First-principles data

Zr₆AuGa (Pm3̄, cubic), 197Au Mössbauer spectrum
functional: DFT (r2SCAN)
nuclear quadrupole splitting of Au: 0.00 mm/s

AuTi2S4 (Fd-3m), 197Au Mössbauer spectrum
functional: DFT (r2SCAN)
nuclear quadrupole splitting of Au: 0.00 mm/s